Simulation summary

With DFT-r2SCAN, we obtain for Ca3Cd3PdO8 [R-3m, rhombohedral] a unit-cell volume (hexagonal axes, 45 atoms) of 616.0 Å³ and a volume per atom of 13.69 Å³.